First-principles data

With GGA-PBE, we obtain for Ag2Cs3O4 (#63) (compare: mixture) a DFT-PBE atomic volume of 23.97 Å³/atom, a formation energy ΔEf at the Perdew–Burke–Ernzerhof level of -0.775 eV atom⁻¹ and a PBE maximum on-site magnetic moment of 0.31 μB. Calculations on Cl3CsCu (#60) with r²SCAN yield a theoretical density of 3.59 g/cm³, an energy relative to competing phases of -15 meV atom⁻¹ and an energy of cohesion of 3.10 eV atom⁻¹.